Calculated properties

OsGa3 in P42/mnm (at 6 GPa) was studied in TASK, where its calculated band gap equals 1.1 eV.